{"compound": "Te2SO4F6", "space_group": "P212121, orthorhombic", "method": "DFT-HSE06", "optical permittivity ε_opt": 2.58, "refr. index": 1.61, "optical birefringence": 0.087, "normal-incidence reflectance below the band gap": 0.054, "electronic polarisability [Å³ per formula unit]": 16.4}
{"compound": "W3Si2O13", "space_group": "P31m, trigonal", "method": "r2SCAN+U", "optical permittivity ε_opt": 3.75, "frequency of the lowest-lying optical mode [cm⁻¹]": 70, "max. Gamma-point phonon frequency (incl. LO/TO splitting) [cm⁻¹]": 1216, "maximum refractive index n over all polarization directions": 1.97, "largest principal value of Z*(W) [e]": 8.74}
{"compound": "silver tetraiodomercurate (Ag2HgI4)", "space_group": "P-42m, tetragonal", "method": "DFT-r2SCAN", "optical permittivity ε_opt": 5.20}
{"compound": "FeCr2Se4", "space_group": "C2/m", "method": "r2SCAN and PBEsol+U", "optical permittivity ε_opt": 16.3, "ionic contribution to the dielectric constant": 4.03, "refr. index": 4.04, "optical birefringence": 0.200, "normal-incidence reflectance below the band gap": 0.364, "electronic polarisability [Å³ per formula unit]": 27.1}